When TaWMo4CoIr (space group Pmm2) is calculated with MACE-MPA-0 (machine-learned potential), the unit cell volume (Z = 1) is 122.4 Å³ and the volume per atom is 15.30 Å³.
When HoCu2Ge2 (space group I4/mmm) is calculated with r2SCAN+rVV10, the unit cell volume is 162.7 Å³, the number of atoms in the cell is 10 and the volume per atom is 16.27 Å³.